Calculated properties

hafnium silicate [F-43m, No. 216] | BLYP | unit-cell volume (Z = 4): 569.8 Å³ | volume per atom: 23.74 Å³
MgZn2O3 [R3] | MACE-MPA-0 (machine-learned potential) | unit-cell volume (hexagonal axes): 443.0 Å³ | number of atoms in the cell: 36
AlIn3P4 [P-43m, No. 215] | PET-OMat-S (machine-learned potential) | unit-cell volume: 198.9 Å³ | number of formula units Z: 1
Na2MnTeO6 [P-31c] | r2SCAN+rVV10 | unit-cell volume: 234.2 Å³ | number of atoms in the cell: 20
MgLa2NiIn [P4/mmm] | DFT (PBEsol) | unit-cell volume (Z = 1): 135.3 Å³
RbLiCdO2 [P3m1, No. 156] | MS-PBEl (remark: doubtful: the cell isn't fully relaxed) | unit-cell volume: 81.22 Å³ | number of atoms in the cell: 5 | volume per atom: 16.24 Å³
Na2TiCrTe4 [P2/m, No. 10] | HSE06 hybrid DFT | unit-cell volume: 216.0 Å³ | number of formula units Z: 1
zinc silicon arsenide [Pna21, No. 33] | r2SCAN+rVV10 | unit-cell volume (16 atoms): 340.2 Å³
CaMnSi [I4/mmm, No. 139] | r2SCAN meta-GGA | unit-cell volume: 750.2 Å³ | number of formula units Z: 12
ordered Pt3Cd0.5Zn1.5 [P21/m, No. 11] | r2SCAN meta-GGA | unit-cell volume: 299.2 Å³ | number of atoms in the cell: 20 | volume per atom: 14.96 Å³
BaSrTi2O6 [Amm2] | DFT (PBE) | unit-cell volume: 256.9 Å³ | number of atoms in the cell: 20
C7H5P [Pc, No. 7] | rVV10 | unit-cell volume (Z = 2): 307.1 Å³
YPt2Al [P63/mmc] | r2SCAN meta-GGA | unit-cell volume: 149.0 Å³ | number of atoms in the cell: 8 | volume per atom: 18.63 Å³
Sc2GeSnO7 [Cm, No. 8] | DFT (PBEsol) | unit-cell volume (Z = 2): 292.7 Å³ | volume per atom: 13.31 Å³
Ca2GaTaO6 [P21/c] | r2SCAN meta-GGA | unit-cell volume (Z = 2): 229.4 Å³
Ca3Pu2TaN6 [C2/m, No. 12] | r2SCAN meta-GGA | unit-cell volume (24 atoms): 338.2 Å³
LiScI4 [P2/m, No. 10] | rVV10 | unit-cell volume (6 atoms): 206.1 Å³
GeSiO4 [Cmmm, No. 65] | r2SCAN meta-GGA | unit-cell volume: 102.6 Å³ | number of formula units Z: 2
tetragonal scheelite bismuth vanadate | r2SCAN meta-GGA | unit-cell volume (Z = 4): 304.8 Å³ | volume per atom: 12.70 Å³
Cs2ReClF6 [C2/m, No. 12] | r2SCAN meta-GGA | unit-cell volume: 444.8 Å³ | number of atoms in the cell: 20
RbNF6 [R-3, No. 148] | r2SCAN meta-GGA | unit-cell volume (hexagonal axes): 324.0 Å³ | number of atoms in the cell: 24 | volume per atom: 13.50 Å³
TiTa15 [Pm-3m, No. 221] | DFT (PBEsol) | unit-cell volume: 281.8 Å³ | number of formula units Z: 1
Zr3Co2Ga3 [P-62m, No. 189] | r2SCAN meta-GGA | unit-cell volume (8 atoms): 133.0 Å³
MgMnIrPt [F-43m, No. 216] | r2SCAN meta-GGA (remark: not the ground state) | unit-cell volume: 234.7 Å³ | number of formula units Z: 4